Computed values

r2SCAN+rVV10 gives P42/nmc Nb4O5(201) on Fd-3m Si(111) a shortest interfacial contact distance of 1.72 angstrom. r2SCAN+rVV10 predicts that orthorhombic BaPd (010) on top of orthorhombic SrCaGe (001) has a shortest interfacial contact distance of 3.20 angstrom and an interfacial dipole of -0.17 eV. r2SCAN+rVV10 predicts that hexagonal Nb3S4 (10-10) on top of orthorhombic Si2N2O (110) has a shortest interfacial contact distance of 2.03 angstrom and an interfacial dipole of -1.52 eV. r2SCAN+rVV10 predicts that P6/mmm LaCu2(0001) on Fm-3m SrO(100) has a shortest interfacial contact distance of 2.05 angstrom and an interfacial dipole of 2.83 eV. r2SCAN+rVV10 predicts that trigonal Sb2Te (0001) on top of rhombohedral GeSb2Te4 (0001) has a shortest interfacial contact distance of 3.54 angstrom. r2SCAN+rVV10 gives SiO2 (101) (P4_32_12) on top of β-ZrMo2O8 (001) a shortest interfacial contact distance of 1.65 angstrom.